Calculated properties

crystal, symmetry, theory, remark, result
K₂Ce(BO₃)₂, R3̄m, r2SCAN, or more, effective electron mass mn* in the direction of lowest mass 50 m_0; largest principal value of the conduction-band effective mass tensor 50 m_0
TlIn₂Cl₃, Cmcm, r2SCAN, -, effective electron mass mn* in the direction of lowest mass 0.22 m_0; largest principal value of the conduction-band effective mass tensor 0.39 m_0; electron density-of-states effective mass 0.53 m_0; CB to CB+1 separation ΔE at the CBM k-point 1.24 eV; minimum interband spacing to the next-higher band over near-edge electron states 0.56 eV; lowest hole effective mass in any crystal direction 0.25 m_0
InCl, Cmcm, r2SCAN, -, effective electron mass mn* in the direction of lowest mass 0.19 m_0; largest principal value of the conduction-band effective mass tensor 0.39 m_0; electron density-of-states effective mass 0.50 m_0; CB to CB+1 separation ΔE at the CBM k-point 1.47 eV; minimum interband spacing to the next-higher band over near-edge electron states 1.21 eV; lowest hole effective mass in any crystal direction 0.19 m_0
Mn₃Ge₂Te₅, P3̄m1, r²SCAN+rVV10, -, effective electron mass mn* in the direction of lowest mass 0.53 m_0; largest principal value of the conduction-band effective mass tensor 0.60 m_0; electron density-of-states effective mass 0.81 m_0; CB to CB+1 separation ΔE at the CBM k-point 0.47 eV; minimum interband spacing to the next-higher band over near-edge electron states 0.00 eV; lowest hole effective mass in any crystal direction 0.37 m_0
Zr₃I₂Br₄, Cm, r2SCAN, -, effective electron mass mn* in the direction of lowest mass 0.55 m_0; largest principal value of the conduction-band effective mass tensor 1.07 m_0; electron density-of-states effective mass 1.29 m_0; CB to CB+1 separation ΔE at the CBM k-point 0.13 eV; minimum interband spacing to the next-higher band over near-edge electron states 0.12 eV; lowest hole effective mass in any crystal direction 0.44 m_0
K₂Sn₂O₃, R3̄m, r2SCAN, -, effective electron mass mn* in the direction of lowest mass 0.89 m_0; largest principal value of the conduction-band effective mass tensor 0.91 m_0; electron density-of-states effective mass 0.83 m_0; CB to CB+1 separation ΔE at the CBM k-point 0.96 eV; minimum interband spacing to the next-higher band over near-edge electron states 0.68 eV; lowest hole effective mass in any crystal direction 7.01 m_0
NaSbS₂, R3̄m, r2SCAN, -, effective electron mass mn* in the direction of lowest mass 0.20 m_0; largest principal value of the conduction-band effective mass tensor 2.61 m_0; electron density-of-states effective mass 0.43 m_0; CB to CB+1 separation ΔE at the CBM k-point 1.21 eV; minimum interband spacing to the next-higher band over near-edge electron states 1.10 eV; lowest hole effective mass in any crystal direction 0.83 m_0
AgMgAlCl₆, P312, r²SCAN+rVV10, -, effective electron mass mn* in the direction of lowest mass 0.40 m_0; largest principal value of the conduction-band effective mass tensor 0.48 m_0; electron density-of-states effective mass 0.42 m_0; CB to CB+1 separation ΔE at the CBM k-point 0.76 eV; minimum interband spacing to the next-higher band over near-edge electron states 0.69 eV; lowest hole effective mass in any crystal direction 2.90 m_0